Compound, Symmetry, Theory, Result
PbSi₂, "P3m1, no. 156", PBEsol, volume of the unit cell 311.2 Å³; number of atoms in the cell 12
marcasite-type RuAs2, Pnnm, MS2, volume of the unit cell (Z = 2) 99.16 Å³
mercuric oxide (HgO), "C2/c, no. 15", SevenNet-0+D3(BJ) (machine-learned potential), volume of the unit cell 133.8 Å³; number of atoms in the cell 8
dicobalt boride (Co₂B), "I4/mcm, no. 140", TM, volume of the unit cell (Z = 4) 101.9 Å³; volume per atom 8.494 Å³
Sr4Bi2ScInO12, P-1, r²SCAN+rVV10, volume of the unit cell (Z = 1) 277.4 Å³
SnPbSSe, "R3m, no. 160", OFR2, volume of the unit cell (hexagonal axes) 313.9 Å³; number of formula units Z 3
Au₃Cd₂Si, "R-3m, no. 166", LDA, "volume of the unit cell (hexagonal axes, 18 atoms) 316.8 Å³; volume per atom 17.60 Å³"
La2Pt6AlGe, C2/m, r2SCAN, volume of the unit cell (Z = 2) 409.0 Å³
CaZnOS, Cmc21, r2SCAN, volume of the unit cell 281.4 Å³; number of atoms in the cell 16
Zn₂Nb, "I4/mmm, no. 139", r²SCAN+rVV10, volume of the unit cell (6 atoms) 89.76 Å³; volume per atom 14.96 Å³
Ba2PdMoTe4, P1, r2SCAN, volume of the unit cell 2696 Å³; number of formula units Z 10
ErFeZn2, P-1, r2SCAN, volume of the unit cell 1383 Å³; number of atoms in the cell 80; volume per atom 17.29 Å³
CoAg₂F₆, "Pc, no. 7", r2SCAN, volume of the unit cell (Z = 2) 257.4 Å³
BiLaSrBaO₆, "P-1, no. 2", r2SCAN, volume of the unit cell (Z = 2) 330.2 Å³
Ba₂OFCl, "Cmme, no. 67", SevenNet-l3i5 (machine-learned potential), volume of the unit cell (20 atoms) 540.0 Å³
Ga₃NP₂, "Pmm2, no. 25", MACE-MPA-0 (machine-learned potential), volume of the unit cell (Z = 2) 210.8 Å³